DFT results

At the r2SCAN+U level, cubic Mg3Cr2Si3O12 in #230 shows a unit-cell volume (Z = 8) of 1565 Å³ and a volume per atom of 9.780 Å³. According to r2SCAN, rhombohedral Cd3Zn5Se4Te4 in #160 has a cell volume V (hexagonal axes) of 1341 Å³, a number of formula units Z of 3 and a volume per atom of 27.93 Å³. At the r2SCAN level, trigonal Cd2SeTe in #156 shows a cell volume V (4 atoms) of 128.0 Å³. According to HSE06, orthorhombic Ba5SSe4 in #71 has a conventional cell volume (20 atoms) of 715.7 Å³. At the PBE level, orthorhombic In2Ga2SeTe3 in #42 shows a volume of the unit cell of 970.1 Å³ and a number of formula units Z of 4. According to r2SCAN, rhombohedral NaLi3Mo6Se8 (sodium lithium molybdenum selenide) in #148 has a conventional cell volume (hexagonal axes) of 1045 Å³ and a number of formula units Z of 3. At the MEAM (force field) level, tetragonal Mn-Fe-Co compound MnFeCo2 in #123 shows a cell volume V (4 atoms) of 46.08 Å³ and a volume per atom of 11.52 Å³. According to rev-vdW-DF2, rhombohedral NaBiNH in #160 has a cell volume (hexagonal axes, 12 atoms) of 189.1 Å³. According to r2SCAN, trigonal InGaSb2 (indium gallium antimonide) in #156 has a unit cell volume of 128.1 Å³, a number of formula units Z of 1 and a volume per atom of 32.03 Å³. According to r2SCAN+rVV10, monoclinic C6H16In2N2Se5 in #15 has a unit cell volume of 1590 Å³ and a number of formula units Z of 4. At the MACE-MPA-0 (machine-learned potential) level, tetragonal KLaHfSnO6 in #99 shows a volume of the conventional unit cell of 138.8 Å³, a number of formula units Z of 1 and a volume per atom of 13.88 Å³. At the r2SCAN level, tetragonal Mn-Co-Pt compound MnCo5Pt2 in #139 shows a cell volume V (Z = 2) of 201.7 Å³.